Computed values

Ga2Al2As2O9 [Pbam]; r2SCAN with HSE06 band edges; p-type doping limit above the VBM 1.32 eV
CdPSbSn [No. 9]; r2SCAN+rVV10 with HSE06 band edges; p-type doping limit above the VBM -0.09 eV; n-type doping limit below the CBM -0.29 eV